DFT results

## Y2VRu3 (Cmmm)
DFT (r2SCAN) results
plasma frequency: 4.17 eV
rms Fermi velocity: 6.16 ×10⁵ m/s
resistivity times mean free path: 18.2 ×10⁻¹⁶ Ω m²
lowest plasma frequency: 3.98 eV
highest plasma frequency: 4.40 eV
resistivity times mean free path along best axis: 16.4 ×10⁻¹⁶ Ω m²

## Mg2RhAu4 (I4/mmm)
DFT (r2SCAN) results
plasma frequency: 4.77 eV
rms Fermi velocity: 7.01 ×10⁵ m/s
resistivity times mean free path: 16.1 ×10⁻¹⁶ Ω m²
lowest plasma frequency: 3.75 eV
highest plasma frequency: 5.21 eV
resistivity times mean free path along best axis: 14.1 ×10⁻¹⁶ Ω m²

## Ta4GeC2Sb (P-6m2)
DFT (r2SCAN) results
plasma frequency: 4.62 eV
rms Fermi velocity: 5.40 ×10⁵ m/s
resistivity times mean free path: 14.2 ×10⁻¹⁶ Ω m²
lowest plasma frequency: 4.23 eV
highest plasma frequency: 5.31 eV
resistivity times mean free path along best axis: 10.7 ×10⁻¹⁶ Ω m²

## ScNi9Sn2 (P4/mmm)
DFT (r2SCAN) results
plasma frequency: 2.56 eV
rms Fermi velocity: 2.29 ×10⁵ m/s
resistivity times mean free path: 20.8 ×10⁻¹⁶ Ω m²
lowest plasma frequency: 2.21 eV
highest plasma frequency: 2.71 eV
resistivity times mean free path along best axis: 18.2 ×10⁻¹⁶ Ω m²

## Ta8Au (I4/mmm)
DFT (r2SCAN) results
plasma frequency: 4.54 eV
rms Fermi velocity: 4.63 ×10⁵ m/s
resistivity times mean free path: 11.6 ×10⁻¹⁶ Ω m²
lowest plasma frequency: 3.77 eV
highest plasma frequency: 5.77 eV
resistivity times mean free path along best axis: 7.03 ×10⁻¹⁶ Ω m²

## Mg2VPd9 (P4/mmm)
DFT (r2SCAN) results
plasma frequency: 3.43 eV
rms Fermi velocity: 2.90 ×10⁵ m/s
resistivity times mean free path: 14.3 ×10⁻¹⁶ Ω m²
lowest plasma frequency: 2.23 eV
highest plasma frequency: 3.90 eV
resistivity times mean free path along best axis: 11.6 ×10⁻¹⁶ Ω m²

## Y3Au4In7 (C2/m)
DFT (r2SCAN) results
plasma frequency: 3.69 eV
rms Fermi velocity: 6.16 ×10⁵ m/s
resistivity times mean free path: 23.4 ×10⁻¹⁶ Ω m²
lowest plasma frequency: 2.70 eV
highest plasma frequency: 4.67 eV
resistivity times mean free path along best axis: 15.0 ×10⁻¹⁶ Ω m²

## Sr2RhIr2 (Immm)
DFT (r2SCAN) results
plasma frequency: 4.95 eV
rms Fermi velocity: 6.86 ×10⁵ m/s
resistivity times mean free path: 15.3 ×10⁻¹⁶ Ω m²
lowest plasma frequency: 1.22 eV
highest plasma frequency: 6.55 eV
resistivity times mean free path along best axis: 9.06 ×10⁻¹⁶ Ω m²

## La4SnSbN (Cmcm)
r²SCAN+rVV10 results
plasma frequency: 2.16 eV
rms Fermi velocity: 3.49 ×10⁵ m/s
resistivity times mean free path: 38.4 ×10⁻¹⁶ Ω m²
lowest plasma frequency: 1.44 eV
highest plasma frequency: 2.56 eV
resistivity times mean free path along best axis: 27.1 ×10⁻¹⁶ Ω m²

## Zr6CrTe2 (P-62m)
DFT (r2SCAN) results
plasma frequency: 2.04 eV
rms Fermi velocity: 2.28 ×10⁵ m/s
resistivity times mean free path: 29.6 ×10⁻¹⁶ Ω m²
lowest plasma frequency: 1.30 eV
highest plasma frequency: 3.02 eV
resistivity times mean free path along best axis: 14.6 ×10⁻¹⁶ Ω m²

## K3CaCr2Cl9 (P-3m1)
r²SCAN+U+rVV10 results
plasma frequency: 0.32 eV
rms Fermi velocity: 1.73 ×10⁵ m/s
resistivity times mean free path: 861 ×10⁻¹⁶ Ω m²
lowest plasma frequency: 0.10 eV
highest plasma frequency: 0.38 eV
resistivity times mean free path along best axis: 599 ×10⁻¹⁶ Ω m²

## Zr3Mn2In3 (P-62m)
DFT (r2SCAN) results
plasma frequency: 3.15 eV
rms Fermi velocity: 4.14 ×10⁵ m/s
resistivity times mean free path: 22.0 ×10⁻¹⁶ Ω m²
lowest plasma frequency: 2.33 eV
highest plasma frequency: 4.36 eV
resistivity times mean free path along best axis: 12.5 ×10⁻¹⁶ Ω m²

## Cu6MgO8 (Fm-3m)
DFT (r2SCAN) results
plasma frequency: 1.53 eV
rms Fermi velocity: 2.65 ×10⁵ m/s
resistivity times mean free path: 60.3 ×10⁻¹⁶ Ω m²
spin polarisation of current: 96 %

## HfRh2Si2 (I4/mmm)
DFT (r2SCAN) results
plasma frequency: 5.31 eV
rms Fermi velocity: 6.95 ×10⁵ m/s
resistivity times mean free path: 12.7 ×10⁻¹⁶ Ω m²
lowest plasma frequency: 4.43 eV
highest plasma frequency: 6.72 eV
resistivity times mean free path along best axis: 8.37 ×10⁻¹⁶ Ω m²

## Ca2PtGa12 (P4/mmm)
DFT (r2SCAN) results
plasma frequency: 5.01 eV
rms Fermi velocity: 8.52 ×10⁵ m/s
resistivity times mean free path: 18.0 ×10⁻¹⁶ Ω m²
lowest plasma frequency: 2.31 eV
highest plasma frequency: 5.91 eV
resistivity times mean free path along best axis: 13.1 ×10⁻¹⁶ Ω m²

## MgNi4Zn3 (P4/mmm)
DFT (r2SCAN) results
plasma frequency: 5.35 eV
rms Fermi velocity: 6.89 ×10⁵ m/s
resistivity times mean free path: 12.2 ×10⁻¹⁶ Ω m²
lowest plasma frequency: 4.61 eV
highest plasma frequency: 6.59 eV
resistivity times mean free path along best axis: 7.96 ×10⁻¹⁶ Ω m²

## LaHf4N6 (Cmcm)
DFT (r2SCAN) results
plasma frequency: 3.00 eV
rms Fermi velocity: 6.71 ×10⁵ m/s
resistivity times mean free path: 39.8 ×10⁻¹⁶ Ω m²
lowest plasma frequency: 1.59 eV
highest plasma frequency: 4.49 eV
resistivity times mean free path along best axis: 18.9 ×10⁻¹⁶ Ω m²

## Ru2ZrGa (Fm-3m)
DFT (r2SCAN) results
plasma frequency: 4.69 eV
rms Fermi velocity: 3.78 ×10⁵ m/s
resistivity times mean free path: 9.08 ×10⁻¹⁶ Ω m²

## NaDyPd6O8 (Pm-3)
DFT (r2SCAN) results
plasma frequency: 1.05 eV
rms Fermi velocity: 1.83 ×10⁵ m/s
resistivity times mean free path: 90.6 ×10⁻¹⁶ Ω m²

## YMg14Ni (Amm2)
DFT (r2SCAN) results
plasma frequency: 4.10 eV
rms Fermi velocity: 5.86 ×10⁵ m/s
resistivity times mean free path: 18.6 ×10⁻¹⁶ Ω m²
lowest plasma frequency: 3.14 eV
highest plasma frequency: 4.62 eV
resistivity times mean free path along best axis: 15.1 ×10⁻¹⁶ Ω m²

## Ca2Pt3Sb (R-3m)
DFT (r2SCAN) results
plasma frequency: 5.18 eV
rms Fermi velocity: 7.58 ×10⁵ m/s
resistivity times mean free path: 14.9 ×10⁻¹⁶ Ω m²
lowest plasma frequency: 4.07 eV
highest plasma frequency: 6.89 eV
resistivity times mean free path along best axis: 9.62 ×10⁻¹⁶ Ω m²

## CoPdIn2 (P4/mmm)
DFT (r2SCAN) results
plasma frequency: 6.17 eV
rms Fermi velocity: 8.08 ×10⁵ m/s
resistivity times mean free path: 11.8 ×10⁻¹⁶ Ω m²
lowest plasma frequency: 5.36 eV
highest plasma frequency: 6.53 eV
resistivity times mean free path along best axis: 9.93 ×10⁻¹⁶ Ω m²

## V3W3Sn2 (R32)
DFT (r2SCAN) results
plasma frequency: 3.00 eV
rms Fermi velocity: 3.51 ×10⁵ m/s
resistivity times mean free path: 19.8 ×10⁻¹⁶ Ω m²
lowest plasma frequency: 2.96 eV
highest plasma frequency: 3.08 eV
resistivity times mean free path along best axis: 19.0 ×10⁻¹⁶ Ω m²

## LaNi8P5 (Pmmn)
DFT (r2SCAN) results
plasma frequency: 2.72 eV
rms Fermi velocity: 2.55 ×10⁵ m/s
resistivity times mean free path: 18.3 ×10⁻¹⁶ Ω m²
lowest plasma frequency: 2.13 eV
highest plasma frequency: 3.38 eV
resistivity times mean free path along best axis: 12.9 ×10⁻¹⁶ Ω m²

## Ca2La2Mg3 (Cmmm)
DFT (r2SCAN) results
plasma frequency: 2.02 eV
rms Fermi velocity: 2.94 ×10⁵ m/s
resistivity times mean free path: 38.6 ×10⁻¹⁶ Ω m²
lowest plasma frequency: 1.44 eV
highest plasma frequency: 2.34 eV
resistivity times mean free path along best axis: 30.6 ×10⁻¹⁶ Ω m²

## Ta3Rh2Ir (P4/mmm)
DFT (r2SCAN) results
plasma frequency: 7.20 eV
rms Fermi velocity: 6.62 ×10⁵ m/s
resistivity times mean free path: 6.58 ×10⁻¹⁶ Ω m²
lowest plasma frequency: 6.95 eV
highest plasma frequency: 7.31 eV
resistivity times mean free path along best axis: 6.22 ×10⁻¹⁶ Ω m²

## La2Au17 (R-3m)
DFT (r2SCAN) results
plasma frequency: 3.86 eV
rms Fermi velocity: 5.33 ×10⁵ m/s
resistivity times mean free path: 18.7 ×10⁻¹⁶ Ω m²
lowest plasma frequency: 3.50 eV
highest plasma frequency: 4.51 eV
resistivity times mean free path along best axis: 14.6 ×10⁻¹⁶ Ω m²

## La2Ge3Si (Fmmm)
DFT (r2SCAN) results
plasma frequency: 4.34 eV
rms Fermi velocity: 5.67 ×10⁵ m/s
resistivity times mean free path: 16.4 ×10⁻¹⁶ Ω m²
lowest plasma frequency: 2.86 eV
highest plasma frequency: 5.70 eV
resistivity times mean free path along best axis: 10.6 ×10⁻¹⁶ Ω m²

## LaZnAlGe2 (P3m1)
DFT (r2SCAN) results
plasma frequency: 1.61 eV
rms Fermi velocity: 4.75 ×10⁵ m/s
resistivity times mean free path: 95.2 ×10⁻¹⁶ Ω m²
lowest plasma frequency: 1.59 eV
highest plasma frequency: 1.65 eV
resistivity times mean free path along best axis: 90.6 ×10⁻¹⁶ Ω m²

## MgRhAs (P4/nmm)
DFT (r2SCAN) results
plasma frequency: 3.44 eV
rms Fermi velocity: 4.01 ×10⁵ m/s
resistivity times mean free path: 18.1 ×10⁻¹⁶ Ω m²
lowest plasma frequency: 3.25 eV
highest plasma frequency: 3.78 eV
resistivity times mean free path along best axis: 13.7 ×10⁻¹⁶ Ω m²

## In9Ga2Bi (P4/mmm)
DFT (r2SCAN) results
plasma frequency: 7.60 eV
rms Fermi velocity: 10.8 ×10⁵ m/s
resistivity times mean free path: 10.1 ×10⁻¹⁶ Ω m²
lowest plasma frequency: 7.43 eV
highest plasma frequency: 7.68 eV
resistivity times mean free path along best axis: 9.68 ×10⁻¹⁶ Ω m²

## Sc2Pt9In (P4/mmm)
DFT (r2SCAN) results
plasma frequency: 4.20 eV
rms Fermi velocity: 3.78 ×10⁵ m/s
resistivity times mean free path: 11.7 ×10⁻¹⁶ Ω m²
lowest plasma frequency: 3.86 eV
highest plasma frequency: 4.36 eV
resistivity times mean free path along best axis: 10.7 ×10⁻¹⁶ Ω m²